DFT results

* hexagonal MnRbCl<sub>3</sub> (space group #194): r²SCAN+U+rVV10 total magnetic moment per formula unit 0.00 μB